First-principles data

According to DFT (r2SCAN), Li₁₀Ag₂O₇ (lithium silver oxide) in I4̄m2, tetragonal has a volume of the conventional unit cell of 356.4 Å³, a number of atoms in the cell of 38 and a volume per atom of 9.380 Å³.
According to PET-OMat-S (machine-learned potential), ZrPtSi in F-43m has a volume of the conventional unit cell of 229.8 Å³ and a number of formula units Z of 4.
According to DFT (r2SCAN), Au₄Ba₂Ge₃Si in P4̄m2, tetragonal has a volume of the conventional unit cell of 224.1 Å³, a number of formula units Z of 1 and a volume per atom of 22.41 Å³.
According to SevenNet-l3i5 (machine-learned potential), VGeAl in Fdd2, orthorhombic has a volume of the conventional unit cell of 349.4 Å³ and a number of formula units Z of 8.
According to rVV10, C₅FeO₅ in C2/c, monoclinic has a volume of the conventional unit cell (Z = 4) of 666.7 Å³.
According to r2SCANh, Hf₄Rb₄Ge₃O₁₆ in P1, triclinic has a volume of the conventional unit cell of 562.1 Å³ and a number of formula units Z of 1.
According to DFT (r2SCAN), C54 titanium disilicide has a volume of the conventional unit cell (Z = 8) of 335.2 Å³.
At the DFT (r2SCAN) level, the Ag-Cu-Zn compound Ag₂CuZn₃ in Cmmm, orthorhombic shows a volume of the conventional unit cell (24 atoms) of 348.4 Å³ and a volume per atom of 14.52 Å³.
At the DFT (r2SCAN) level, the Zr-Ti-Ni compound ZrTi₂Ni₉ in R3̄m, rhombohedral shows a volume of the conventional unit cell (hexagonal axes) of 427.3 Å³ and a number of atoms in the cell of 36.
According to DFT (LDA), Sc₂AlN₃ (scandium aluminum nitride) in C2/m, monoclinic has a volume of the conventional unit cell (Z = 4) of 240.5 Å³.
According to optB88-vdW, YbAgGe (ytterbium silver germanide) in P6̄2m, hexagonal has a volume of the conventional unit cell of 188.1 Å³ and a number of atoms in the cell of 9.
At the DFT (PBEsol) level, CsRbH₂ (cesium rubidium hydride) in P4/mmm, tetragonal shows a volume of the conventional unit cell of 95.91 Å³ and a number of formula units Z of 1.
According to PET-OMAD-S (machine-learned potential), Ge₃Sn₅ in P4̄3m, cubic has a volume of the conventional unit cell of 240.3 Å³, a number of formula units Z of 1 and a volume per atom of 30.04 Å³.
According to DFT (r2SCAN), Cd₆ZnHgSe₈ (cadmium zinc mercury selenide) in P1, triclinic has a volume of the conventional unit cell of 450.6 Å³ and a number of formula units Z of 1.
According to optB88-vdW, TiTaN2 in P-3m1 has a volume of the conventional unit cell of 41.55 Å³ and a number of atoms in the cell of 4.
At the WC level, RbLiAg₂Te₂ (rubidium lithium silver telluride) in P3̄m1, trigonal shows a volume of the conventional unit cell (6 atoms) of 162.1 Å³.
At the r2SCAN+rVV10 level, Na₂O₂·2H₂O in C2/m, monoclinic shows a volume of the conventional unit cell (20 atoms) of 177.8 Å³.
According to r2SCAN+rVV10, AgIrTe₄ (silver iridium telluride) in P2/m, monoclinic has a volume of the conventional unit cell (Z = 1) of 158.5 Å³.
At the PET-OMAD-S+D3(BJ) (machine-learned potential) level, AlGaCdSe₂TeS in P1, triclinic shows a volume of the conventional unit cell of 521.3 Å³ and a number of formula units Z of 3.
According to DFT (PBEsol), SnIn₂CdAs₂P₂ in Fmm2, orthorhombic has a volume of the conventional unit cell of 852.7 Å³ and a number of formula units Z of 4.
According to DFT (PBE), Ti₃Se₄ (titanium selenide) in P6₃/m, hexagonal has a volume of the conventional unit cell of 304.1 Å³ and a number of atoms in the cell of 14.
At the MACE-MPA-0 (machine-learned potential) level, the Cu-Pd-Ni compound CuPdNi₂ in P2/m, monoclinic shows a volume of the conventional unit cell of 49.72 Å³, a number of formula units Z of 1 and a volume per atom of 12.43 Å³.
According to DFT (r2SCAN), TcSb (technetium antimonide) in P6₃/mmc, hexagonal has a volume of the conventional unit cell (Z = 2) of 80.04 Å³ and a volume per atom of 20.01 Å³.
At the DFT (r2SCAN) level, the Re-Ni-Pd-Zn compound ReNi₄Pd₂Zn in P4̄m2, tetragonal shows a volume of the conventional unit cell of 99.14 Å³, a number of atoms in the cell of 8 and a volume per atom of 12.39 Å³.